{"formula": "trigonal CaSrBaBr6", "sg": "P312, No. 149", "xc": "optB88-vdW", "cell volume [Å³]": 340.3, "number of atoms in the cell": 9}
{"formula": "K3HgBr5", "sg": "I4/mcm", "xc": "r2SCAN+rVV10", "volume of the conventional unit cell (Z = 4) [Å³]": 1167}
{"formula": "hexagonal Al2Co3Y", "sg": "P6_222, No. 180", "xc": "r2SCAN", "conventional cell volume [Å³]": 272.7, "number of formula units Z": 3, "volume per atom [Å³]": 15.15}
{"formula": "D022 titanium trialuminide", "xc": "PET-OMat-S (machine-learned potential)", "volume of the unit cell (8 atoms) [Å³]": 126.7}
{"formula": "V6CuCo", "sg": "Pm-3", "xc": "PBEsol", "unit cell volume (Z = 1) [Å³]": 98.22, "volume per atom [Å³]": 12.28}
{"formula": "rhombohedral SiSTe", "sg": "R-3m, No. 166", "xc": "r2SCAN+rVV10", "unit cell volume (hexagonal axes) [Å³]": 408.8, "number of formula units Z": 6}
{"formula": "hexagonal Sc2N", "sg": "P6_3mc, No. 186", "xc": "PBEsol", "cell volume [Å³]": 93.91, "number of formula units Z": 2}
{"formula": "triclinic PdNiS3", "sg": "P-1, No. 2", "xc": "r2SCAN+rVV10", "cell volume V [Å³]": 194.2, "number of atoms in the cell": 10}
{"formula": "monoclinic ThI3F", "sg": "C2/m, No. 12", "xc": "rev-vdW-DF2", "conventional cell volume [Å³]": 711.4, "number of atoms in the cell": 20}
{"formula": "MgAuGa2", "sg": "P63mc", "xc": "r2SCAN", "volume of the conventional unit cell (Z = 2) [Å³]": 147.8}
{"formula": "tetragonal Ir3Ni4", "sg": "I4/mmm, No. 139", "xc": "r2SCAN", "unit-cell volume [Å³]": 172.9, "number of atoms in the cell": 14}
{"formula": "tetragonal Ti2Pb3S7", "sg": "I4/mmm, No. 139", "xc": "PET-OMat-S (machine-learned potential)", "cell volume V [Å³]": 549.1, "number of atoms in the cell": 24}